Simulation summary

r2SCAN+rVV10 gives FrTh2As3 in #194 a shear modulus of 26 GPa and a Young's modulus of 67 GPa. r2SCAN meta-GGA gives FeCoSi in #62 a shear modulus of 49 GPa and a Young's modulus of 136 GPa. r2SCAN meta-GGA gives TaMnFe4 in #216 a shear modulus of 106 GPa, a Young's modulus of 265 GPa, a Poisson ratio of 0.24, a density of 9.79 g/cm³, a hydrostatic bulk modulus of 172 GPa and a universal anisotropy index of 0.04. As measured, RuAsSe (P21/c) has a density of 8.11 g/cm³ (arsenopyrite type, 298 K, X-ray density). r2SCAN meta-GGA predicts that RuAsSe in #14 has a shear modulus of 102 GPa, a Young's modulus of 249 GPa, a Poisson ratio of 0.22, a density of 7.99 g/cm³, a hydrostatic bulk modulus of 149 GPa and a universal anisotropy index of 0.34. r2SCAN meta-GGA predicts that CoNi7Si8 in #6 has a shear modulus of 91 GPa and a Young's modulus of 236 GPa. Experiment gives Cu3Se2 (P-421m) a density of 6.604 g/cm³ (umangite, X-ray density). r2SCAN meta-GGA gives Cu3Se2 in #113 a shear modulus of 24.8 GPa, a Young's modulus of 67.6 GPa, a Poisson ratio of 0.36, a density of 6.68 g/cm³, a hydrostatic bulk modulus of 82.2 GPa and a universal anisotropy index of 0.23. r2SCAN meta-GGA gives Cr3Rh2N in #213 a shear modulus of 84.0 GPa, a Young's modulus of 217 GPa, a Poisson ratio of 0.29, a density of 8.53 g/cm³, a hydrostatic bulk modulus of 173 GPa and a universal anisotropy index of 0.06. r2SCAN meta-GGA gives MnNi6Ga in #123 a shear modulus of 92.0 GPa, a Young's modulus of 238 GPa, a Poisson ratio of 0.29, a density of 8.90 g/cm³, a hydrostatic bulk modulus of 193 GPa and a universal anisotropy index of 1.2. r2SCAN meta-GGA gives AlSi4C4N in P3m1 a shear modulus of 181 GPa and a Young's modulus of 428 GPa. r2SCAN meta-GGA gives La3Pd2Ge4 in C2/m a shear modulus of 38.4 GPa, a Young's modulus of 100 GPa, a Poisson ratio of 0.30, a density of 7.28 g/cm³, a hydrostatic bulk modulus of 82.5 GPa and a universal anisotropy index of 0.29. r2SCAN meta-GGA gives Ta2CN in #123 a shear modulus of 189 GPa, a Young's modulus of 481 GPa, a Poisson ratio of 0.27, a density of 14.8 g/cm³, a hydrostatic bulk modulus of 347 GPa and a universal anisotropy index of 0.80. r2SCAN meta-GGA predicts that SrCaTi2O6 in #63 has a shear modulus of 110 GPa, a Young's modulus of 276 GPa, a Poisson ratio of 0.26, a density of 4.59 g/cm³, a hydrostatic bulk modulus of 188 GPa and a universal anisotropy index of 0.07. r2SCAN meta-GGA predicts that Pt12AlSn3 in #123 has a shear modulus of 74.1 GPa, a Young's modulus of 201 GPa, a Poisson ratio of 0.35, a density of 17.8 g/cm³, a hydrostatic bulk modulus of 227 GPa and a universal anisotropy index of 0.12. r2SCAN+rVV10 gives C14H14N2Na2O5 in #7 a shear modulus of 9.4 GPa, a Young's modulus of 24.0 GPa, a Poisson ratio of 0.28, a density of 1.68 g/cm³, a hydrostatic bulk modulus of 17.9 GPa and a universal anisotropy index of 0.86. r2SCAN+rVV10 predicts that PbBi2S4 in R-3m has a shear modulus of 23 GPa and a Young's modulus of 58 GPa. r2SCAN+rVV10 gives Hg2(HF)(OH)2F2 in #4 a shear modulus of 10 GPa and a Young's modulus of 27 GPa. r2SCAN meta-GGA predicts that KSc11Se16 in #166 has a shear modulus of 17 GPa and a Young's modulus of 42 GPa. r2SCAN meta-GGA gives Nb2V2GeSi in #99 a shear modulus of 70.9 GPa, a Young's modulus of 189 GPa, a Poisson ratio of 0.33, a density of 7.17 g/cm³, a hydrostatic bulk modulus of 190 GPa and a universal anisotropy index of 14. In the lab, SrCu2SiS4 (phase not stated) shows a density of 3.825 g/cm³ (X-ray density, trigonal). r2SCAN meta-GGA predicts that SrCu2SiS4 in I-42m has a shear modulus of 23.1 GPa, a Young's modulus of 62.1 GPa, a Poisson ratio of 0.34, a density of 3.90 g/cm³, a hydrostatic bulk modulus of 58.2 GPa and a universal anisotropy index of 1.4. r2SCAN meta-GGA predicts that Fe3Rh4Al in P4/mmm has a shear modulus of 93 GPa and a Young's modulus of 243 GPa. r2SCAN meta-GGA predicts that MgHf2Pt2 in P4/mbm has a shear modulus of 49.7 GPa, a Young's modulus of 135 GPa, a Poisson ratio of 0.35, a density of 13.4 g/cm³, a hydrostatic bulk modulus of 152 GPa and a universal anisotropy index of 0.49. As measured, Sn(SeO3)2 (Pa-3) has a density of 4.534 g/cm³ (α, cubic, single crystal, calculated from X-ray cell). r2SCAN meta-GGA gives stannic selenite in #205 a shear modulus of 26.1 GPa, a Young's modulus of 64.6 GPa, a Poisson ratio of 0.24, a density of 4.45 g/cm³, a hydrostatic bulk modulus of 41.0 GPa and a universal anisotropy index of 2.1. r2SCAN+rVV10 predicts that Ni2SbSe2 in #194 has a shear modulus of 26.7 GPa, a Young's modulus of 70.4 GPa, a Poisson ratio of 0.32, a density of 7.31 g/cm³, a hydrostatic bulk modulus of 54.2 GPa and a universal anisotropy index of 0.95. r2SCAN meta-GGA predicts that Ag3Sc3ZrSe8 in #166 has a shear modulus of 16.2 GPa, a Young's modulus of 44.4 GPa, a Poisson ratio of 0.37, a density of 5.61 g/cm³, a hydrostatic bulk modulus of 56.6 GPa and a universal anisotropy index of 5.4.